Computed values

Crystal  Space group  Theory  Result
Hf$_{2}$Pd$_{3}$  No. 12  r²SCAN  field gradient Vzz (Hf) 7.86 ×10²¹ V/m²; field gradient's asymmetry (Hf) 0.49; quadrupole coupling size (Hf) 640 MHz; highest NQR line (Hf) 134 MHz
PtAgCu  No. 156  SevenNet-l3i5 (machine-learned potential)  elastic constant C44 29.49 GPa; Poisson's ratio (Hill average) 0.378; longitudinal speed of sound in a polycrystal 4.187 km/s; transverse speed of sound in a polycrystal 1.854 km/s; elastic Debye temperature 251.2 K
Ca2Al(OH)6I·2H2O  P1  r2SCAN+rVV10 shifted to the HSE06 gap  refractive index at 589 nm (at 4° from a) 1.63; refractive index at 589 nm (at 55° from c) 1.64; refractive index at 589 nm (at 35° from c) 1.66
Pt$_{2}$CuZn$_{6}$  No. 12  r²SCAN  elastic constant (C46) 7.7 GPa